Calculations on tetragonal Ag2MgF12 (P-4m2, No. 115) with SevenNet-l3i5+D3(BJ) (machine-learned potential) (remark: doubtful: it relaxed to a cell whose proportions differ from the given one's by over 8%) yield a conventional cell volume (15 atoms) of 266.8 Å³.